[r2SCAN+U shifted to the HSE06 gap] RaMnS2O8 (C2/m): index of refraction at 589 nm along a principal axis tilted 20° from a = 1.62, refractive index nb at 589 nm = 1.63, refractive index (589 nm, 24° from c) = 1.65
[DFT (r2SCAN)] TiLiRbS3 (C2/c): mean atomic volume = 23.1 Å³ per atom
[DFT (r2SCAN)] Hf4AgS8 (F-43m): elastic stiffness constant C11 = 88.1 GPa, elastic stiffness constant C12 = 53.7 GPa, elastic stiffness constant C44 = 34.8 GPa
[DFT (r2SCAN)] TaGaCa2O6 (P21/c): oxygen 2p occupation number per atom = 5.1, mean energy of the filled oxygen 2p states measured from the valence band edge = -1.75 eV